| compound | space group | functional | result |
|---|---|---|---|
| Ba₂Ni | P6₃mc | r2SCAN+rVV10 | interband ε_2 at 0.5 eV 36; interband ε_2 at 0.75 eV 26; interband ε_2 at 1 eV 28; interband ε_2 at 1.25 eV 16; interband ε_2 at 1.5 eV 13; interband ε_2 at 2 eV 13 |
| Co₈Al | I4/mmm | DFT (r2SCAN) | interband ε_2 at 0.5 eV 126; interband ε_2 at 0.75 eV 59; interband ε_2 at 1 eV 38; interband ε_2 at 1.25 eV 25; interband ε_2 at 1.5 eV 24; interband ε_2 at 2 eV 22 |
| Fe₂CoInN | P4/mmm | DFT (r2SCAN) | interband ε_2 at 0.5 eV 25; interband ε_2 at 0.75 eV 40; interband ε_2 at 1 eV 27; interband ε_2 at 1.25 eV 20; interband ε_2 at 1.5 eV 20; interband ε_2 at 2 eV 16 |
| Ta₃PtN | Cmcm | DFT (r2SCAN) | interband ε_2 at 0.5 eV 80; interband ε_2 at 0.75 eV 59; interband ε_2 at 1 eV 40; interband ε_2 at 1.25 eV 34; interband ε_2 at 1.5 eV 29; interband ε_2 at 2 eV 25 |
| Sr6Zn5In | Cmmm | DFT (r2SCAN) | interband ε_2 at 3 eV 3.9; interband ε_2 at 5 eV 4.9 |
| La₂V₂N₅ | C2/m | DFT (r2SCAN) | interband ε_2 at 0.5 eV 1.1; interband ε_2 at 0.75 eV 6.6; interband ε_2 at 1 eV 6.4; interband ε_2 at 1.25 eV 4.6; interband ε_2 at 1.5 eV 3.7; interband ε_2 at 2 eV 3.5 |
| Mg3RuRh2In3 | P-62m | DFT (r2SCAN) | interband ε_2 at 0.5 eV 96; interband ε_2 at 0.75 eV 59; interband ε_2 at 1 eV 35; interband ε_2 at 1.25 eV 22; interband ε_2 at 1.5 eV 16; interband ε_2 at 2 eV 16 |
| ThPd₂Si₂ | I4/mmm | DFT (r2SCAN) | interband ε_2 at 3 eV 8.2; interband ε_2 at 5 eV 9.4 |